Simulation summary

Crystal; Space group; Case; Theory; Remark; Result
intermetallic Ag2Cu3Al2; C2/m, No. 12; -; DFT (r2SCAN); -; DOS near EF (about ±0.4 eV) 0.244 states/eV per atom
barium hafnium sulfide (Ba6Hf5S16); I4/mmm, No. 139; -; r2SCAN+rVV10; -; "B/G 1.82; longitudinal elastic wave velocity (vl) 4.93 km/s; speed of sound (transverse waves) 2.78 km/s; average elastic wave velocity vm 3.09 km/s; Debye characteristic temperature 313 K; minimal lattice thermal conductivity (k_min) 0.68 W m-1 K-1"
Ba5Sr; Cmmm; -; DFT (r2SCAN); -; "distance between the nearest barium and strontium atoms 4.33 Å; NN Ba–Ba separation 4.37 Å"
magnesium selenide (MgSe2); C2/m, No. 12; -; r2SCAN+rVV10; -; effective mass of electrons 0.11 m_0
lead magnesium selenide (PbMgSe2); Pmmn, No. 59; -; r2SCAN+rVV10; -; average volume per atom 29 Å3/atom
intermetallic MnNi12Cu3; P4/mmm, No. 123; -; DFT (r2SCAN); -; "μ_0M_s 0.73 T; spin polarization P at the Fermi energy -69 %"
hafnium sulfide (Hf2S3); R-3, No. 148; -; DFT (r2SCAN); -; "reflectivity at 450 nm 16 %; reflectivity at 550 nm 22 %; reflectivity at 633 nm 45 %; reflectivity at 650 nm 46 %"
bismuth scandium sulfide (BiScS3); P2_1/m, No. 11; Bi_Sc, in the growth that favours it most; r2SCAN+rVV10 with HSE06 band edges; further charges may be stable; "formation energy E_f of the defect with charge +1 for a Fermi level at the top of the valence band 0.22 eV; formation energy E_f of the defect with charge 0 for a Fermi level at the top of the valence band 0.24 eV"
Ba2Ca2Sb2O; I4/mmm, No. 139; -; r2SCAN+rVV10 and r2SCAN; -; "frequency of the most intense IR-active phonon 260 cm^-1; intensity of the strongest infrared line 1355 km/mol; sum of IR intensities 3330 km/mol; highest polar LO phonon frequency 333 cm^-1"
TaGaSeCl4; C2, No. 5; -2% uniaxial strain along [100]; r2SCAN+rVV10; -; "lattice parameter a 10.76 Å; length of lattice vector b 5.692 Å; lattice parameter c 6.522 Å; density ρ 4.298 g/cm^3; mean nearest-neighbor separation 2.414 Å; minimum first-shell distance around Cl 2.352 Å"
Mg3Ga2O4; P-3m1; -; DFT (r2SCAN); -; average volume per atom 11 Å3/atom
Ta2C (01-11) on a NdScO3 (100) substrate; -; -; r2SCAN+rVV10 with HSE06 band edges; "this method failed a lab check: a barrier's change between two metals on one substrate; 4f levels left out"; "Schottky barrier Φn 1.72 eV; Schottky barrier Φp 4.40 eV"
Ni2Cu2Al3; R3m; -; r2SCAN+rVV10; -; DOS near EF (about ±0.2 eV) 0.503 states/eV per atom
Hf5Si3 (10-10) grown on AlN (11-20); -; -; r2SCAN+rVV10; -; "shortest nearest-neighbour distance across the interface 2.11 Å; potential step due to the interface dipole 0.617 eV"
Sr2Cr(CO3)F5; P21/c; -; r2SCAN+U; -; formation enthalpy -3.2 eV per atom
GaAlAsSb; R3m, No. 160; -3% biaxial strain in the (0001) plane; optB88-vdW; -; calculated energy band gap 0.0 eV
LaPuCd2Sb2O2; P4mm, No. 99; -; DFT (r2SCAN); -; "hole eff. mass (ab plane) 0.33 m_0; hole eff. mass (c direction) 2.2 m_0"
rubidium plutonium tin selenide (RbPuSnSe3); P2_1/m, No. 11; -; r2SCAN+rVV10; -; "Vzz(Rb) -3.47 ×10²¹ V/m²; EFG asymmetry (Rb) 0.27; Rb quadrupolar coupling constant CQ (absolute value) 11.2 MHz; maximum rubidium nuclear quadrupole resonance (NQR) frequency 5.66 MHz; Vzz(Sn) -11.4 ×10²¹ V/m²; EFG asymmetry (Sn) 0.15"
gamma-cesium lead iodide; -; +1.5% biaxial strain in the (001) plane; hybrid DFT (HSE06); -; largest Cs–ligand distance in the first coordination shell 4.659 Å
Ba3SiO; Pm-3m, No. 221; -; r2SCAN+rVV10; -; average volume per atom 30 Å3/atom
AgBiP2S6; P-1, No. 2; -; HSE06 with spin–orbit coupling; -; undoped Seebeck coefficient at 900 K -391 uV/K
strontium gadolinium iron carbide (SrGdFe4C4); P4/mmm, No. 123; -; DFT (r2SCAN); -; D(EF) 0.44 per eV per atom
calcium palladium phosphide (Ca5Pd6P6); Pmma, No. 51; -; DFT (r2SCAN); -; "Fermi-level DOS projected onto Ca 3d orbitals (per eV per Ca atom) 0.19; Fermi-level DOS projected onto Pd 4d orbitals (per eV per Pd atom) 0.29; Fermi-level DOS projected onto P 3p orbitals (per eV per P atom) 0.42"
intermetallic Fr2NaInBi2; Ibam, No. 72; -; r2SCAN+rVV10; -; "Bi quadrupolar coupling constant CQ (absolute value) 511 MHz; maximum bismuth nuclear quadrupole resonance (NQR) frequency 85.2 MHz"